DFT results

Q: What does r²SCAN+rVV10 give for Rb2CoSe2 (Ibam, orthorhombic)?
A: The maximum local spin magnetic moment μ_spin within a sphere is 2.30 Bohr magnetons.

Task: estimate the r²SCAN result for Au8In2Ge (Immm, orthorhombic).
Answer: free-carrier plasma energy without interband screening 5.27 eV, lowest bare plasma energy over all polarisations 4.58 eV, −ε_1/ε_2 at 633 nm 0.93, absorptance averaged over the solar spectrum in the opaque limit 26 %, T_lum (film thickness 10 nm) 25 % and hyperbolic window width 0.00 eV